Simulation summary

Cr3Fe2Si2 in R3m; HSE06; calculated bandgap 0.00 eV
tetragonal Co4PtAl5 in P4/mmm; r2SCAN; calculated bandgap 0.00 eV